Computed values

With r2SCAN meta-GGA, we obtain for CaPb₃Te₄ in #65 a total spin moment of 0.00 μB/formula unit. With SCAN, we obtain for Mo₆CoIr in #200 (remark: another spin order may be lower) a net magnetic moment of 2.73 μB per formula unit. Calculations on La2Y in P63/mcm with DFT (PBEsol) yield a net magnetic moment of 0.00 μB/formula unit. Calculations on VFe4Pt5 in P4/mmm with r2SCAN meta-GGA (remark: doubtful; other calculations of this phase find no net moment) yield a total magnetic moment of 13.84 μB/formula unit. Calculations on ReGaSi in #129 with r2SCAN meta-GGA yield a net moment of 0.00 μB/formula unit. With DFT-LDA, we obtain for Pd₂PtNi₁₂ in #12 (remark: another spin order may be lower) a magnetic moment of 8.50 μB/formula unit. Calculations on FeCoNi in P3m1 with PW91 (remark: another spin order may be lower) yield a magnetic moment per formula unit of 4.98 μB. With r2SCAN meta-GGA, we obtain for Ag₂IrWO₆ in #65 a net moment per formula unit of 0.00 μB. Calculations on Sr₂PbPuO₆ in #14 with r2SCAN meta-GGA yield a magnetic moment per formula unit of 0.00 μB. Calculations on KCaAl₂F₉ in #20 with r2SCAN meta-GGA yield a net moment per formula unit of 0.00 μB. Calculations on VMn₂Ge in #123 with TM yield a net magnetic moment of 0.99 μB per formula unit. Calculations on RbZn₂(SeO₃)₂(OH) in #2 with r2SCAN meta-GGA yield a total magnetic moment of 0.00 μB per formula unit. With HSE12, we obtain for RhNiCu₂ in #225 (remark: another spin order may be lower) a total magnetic moment of 1.67 μB per formula unit. Calculations on MnGeN₂ in #194 with DFT (PBEsol) (remark: another spin order may be lower) yield a total magnetic moment per formula unit of 2.33 μB. With HISS, we obtain for Ca₃MnGa₃Ge₂ in #189 (remark: other calculations of this phase find no net moment) a total spin moment of 3.95 μB per formula unit. Calculations on Zn₂NiO₄ in #74 with r2SCAN+U yield a total spin moment per formula unit of 0.00 μB. Calculations on Cu₂Nb₈O₂₁ in #12 with r2SCAN meta-GGA yield a total magnetic moment per formula unit of 0.00 μB. With r2SCAN+U, we obtain for CaNi3(CO3)4 in R32 a magnetic moment per formula unit of 2.0 μB. With DFT (PBE), we obtain for BaCuB₂O₅ in #5 a net magnetic moment of 1.00 μB per formula unit. Calculations on In₂Al in #2 with r2SCAN meta-GGA yield a total spin moment of 0.00 μB per formula unit. Calculations on BaCu₃Se₃ in #223 with r2SCAN meta-GGA yield a net moment of 0.00 μB/formula unit. Calculations on Mn₂NiMoO₆ in #146 with r2SCAN-L (remark: doubtful) yield a total moment μ_tot of 6.82 μB per formula unit. Calculations on Sn₃TeSe₂ in #14 with r2SCAN+rVV10 yield a total moment μ_tot of 0.00 μB per formula unit. With r2SCAN meta-GGA, we obtain for Hf₂Zr₃CSb₃ in #193 a magnetic moment of 0.00 μB per formula unit. Calculations on LaNiGe in #187 with r2SCAN meta-GGA yield a magnetic moment of 0.00 μB per formula unit. Calculations on K₃Cl₇ in #12 with r2SCAN meta-GGA yield a magnetic moment of 0.00 μB per formula unit. With r2SCAN meta-GGA, we obtain for K₂MgGe in #63 a total magnetic moment per formula unit of 0.00 μB. Calculations on La₂Ir₉B₆ in #191 with r2SCAN meta-GGA yield a magnetic moment per formula unit of 0.00 μB. Calculations on YbMn₂Ga₂ in #139 with MS-B86bl (remark: not the ground state; 4f moments left out) yield a magnetic moment of 6.02 μB per formula unit. Calculations on AgSbTe in #156 with r2SCAN+rVV10 yield a net moment per formula unit of 0.00 μB. Calculations on Ta₈InC₄ in #12 with r2SCAN meta-GGA yield a magnetic moment of 0.00 μB/formula unit. With r2SCAN meta-GGA, we obtain for ScHf₈TiN₁₂ in #8 a magnetic moment of 0.00 μB per formula unit.